First-principles data

Within r2SCAN+U, MnGeTeO6 (No. 163) (temp. 300 K) is found to have a frequency below which heat is carried in 100 nm grains (50%) of 101 cm-1 and a frequency below which heat is carried in 100 nm grains (90%) of 273 cm-1.
Cd5Se3Te2 (Immm) was studied in PET-OMat-S (machine-learned potential), where its formation energy equals -0.39 eV per atom.